First-principles data

- monoclinic In₂Se₂S in C2/m, No. 12: r2SCAN+rVV10 maximum phonon frequency 332 cm⁻¹, highest LO phonon frequency at Γ 331 cm⁻¹, arithmetic mean of the phonon frequencies 147 cm⁻¹, T_D derived from the average phonon frequency 281 K, maximum phonon gap 20 cm⁻¹, vibrational energy at 0 K 27.3 meV atom⁻¹